Compound  Space group  Method  Remark  ΔE<sub>mix</sub> vs. Pm-3m Na<sub>4</sub>Br<sub>3</sub>I and Pm-3m Ag<sub>4</sub>Br<sub>3</sub>I [meV/atom]
NaAg<sub>3</sub>Br<sub>3</sub>I  P4/mmm, no. 123  PET-OMAD-S (machine-learned potential)  doubtful: the cell and its end members may not have kept one structure  13.81